DFT results

* rhombohedral BaTl2Bi2Se2 [R-3m]: r²SCAN+rVV10 formation energy per atom -0.8 eV per atom
* tetragonal HfBi2 [I4/mcm]: r2SCAN formation energy per atom -0.2 eV per atom
* Ba2CaWO6 [Fm-3m]: PBE formation energy per atom -2.8 eV per atom
* tetragonal KNaCl2 [I4_1/amd]: r²SCAN+rVV10 formation energy per atom -2.2 eV per atom
* cubic Sc4Rh7Al6 [Im-3m]: r2SCAN formation energy per atom -0.9 eV per atom
* Ta4Ni4GeSi3 [Pm]: r2SCAN formation energy per atom -0.7 eV per atom
* RbAg3Te2 [C2/m]: r²SCAN+rVV10 formation energy per atom -0.5 eV per atom
* 4H-ZnS [P63mc]: r²SCAN+rVV10 formation energy per atom -1.0 eV per atom [measured: ZnS (sphalerite, F-43m): formation enthalpy = -205.98 kJ/mol (298.15 K)]
* KNbB2O6 [Pmn21]: r2SCAN formation energy per atom -2.7 eV per atom
* triclinic Cd6Ti6TeO20 [P1]: r2SCAN formation energy per atom -2.4 eV per atom
* orthorhombic KAgO [Cmc2_1]: PBEsol formation energy per atom -0.7 eV per atom
* cubic Zn3BeTe4 [P-43m]: r2SCAN formation energy per atom -0.5 eV per atom
* monoclinic K2MnRuO4 [P2/m]: r²SCAN+U formation energy per atom -1.6 eV per atom
* KB2C4 [Amm2]: r2SCAN formation energy per atom 0.0 eV per atom
* antifluorite potassium hexachloroplatinate(IV) [Fm-3m]: r2SCAN formation energy per atom -1.4 eV per atom [measured: formation enthalpy = -299.6 kcal/mol]
* Cu3ScO4 [R-3]: r2SCAN formation energy per atom -1.5 eV per atom